Simulation summary

At the DFT (PBE) level, KLiAgI3 (Pmm2) shows a volume of the conventional unit cell (Z = 1) of 223.2 Å³. According to DFT (PBE), FeSbS4 (Cmmm) has a volume of the unit cell of 245.7 Å³ and a number of formula units Z of 2. At the DFT (r2SCAN) level, InGaPAs (Pm) shows a unit-cell volume (8 atoms) of 193.4 Å³. According to DFT (r2SCAN), yttrium(III) oxide (P2_1/m) has a unit cell volume of 274.1 Å³, a number of atoms in the cell of 20 and a volume per atom of 13.71 Å³. According to DFT (r2SCAN), Cu2NiSn (F-43m) has a volume of the conventional unit cell (Z = 4) of 215.0 Å³. At the LAK level, ZrHfCN (R3m) shows a cell volume V (hexagonal axes, Z = 3) of 150.6 Å³. According to DFT (r2SCAN), V2FeSi2 (C2/m) has a cell volume of 256.6 Å³, a number of atoms in the cell of 20 and a volume per atom of 12.83 Å³. According to DFT (r2SCAN), Y2AlSe (Cmcm) has a cell volume of 394.2 Å³ and a number of atoms in the cell of 16. At the SOGGA level, chromic oxide (Immm) (remark: not the ground state) shows a unit cell volume of 101.3 Å³ and a number of atoms in the cell of 10. According to BLYP, zincblende cadmium telluride has a unit cell volume of 311.0 Å³ and a number of formula units Z of 4. At the rev-vdW-DF2 level, Ga2AlSb2As (C222_1) shows a cell volume (Z = 4) of 668.7 Å³. According to DFT (r2SCAN), ThAlGe (I4_1md) has a volume of the unit cell (12 atoms) of 270.0 Å³. At the MACE-MPA-0 (machine-learned potential) level, Ge3Si3N8 (Imm2) shows a cell volume V (28 atoms) of 258.8 Å³. According to DFT (PBEsol), 1T-rhodium ditelluride (P-3m1) has a unit cell volume (3 atoms) of 70.07 Å³ and a volume per atom of 23.36 Å³. At the DFT (PBEsol) level, Ta2NbCN2 (P-6m2) shows a volume of the conventional unit cell of 64.99 Å³, a number of formula units Z of 1 and a volume per atom of 10.83 Å³. At the DFT (r2SCAN) level, YMg2 (Fd-3m) shows a cell volume V (Z = 8) of 625.0 Å³ and a volume per atom of 26.04 Å³.